First-principles data

Formula, Symmetry, System, Functional, Static dielectric constant
CuAlF6, R-3, -, r2SCAN and HSE06, 6.1
LiNbO3-type ZnSnO3, R3c, "+4.5% uniaxial strain along [1-100], other dimensions held", r2SCAN meta-GGA, 19.8